crystal  symmetry  theory  remark  result
O3-type NaFeO2  -  PET-OMat-S (machine-learned potential)  not the ground state  unit cell volume (hexagonal axes) 131.7 Å³; number of formula units Z 3
In6AlGaSb8  Amm2  DFT-PBEsol  -  unit cell volume 1060 Å³; number of formula units Z 2